Calculated properties

Crystal; Space group; Case; Method; Result
Y2IrSn; P21/m, #11; -; DFT-r2SCAN; "ε1 at 633 nm -1.7; imaginary part of the dielectric function at 633 nm 16"
SrMg2Sb2; P-3m1, #164; (0001) surface, Mg termination above Sb, from the bulk band edges; r2SCAN+rVV10; surface electron affinity 2.73 eV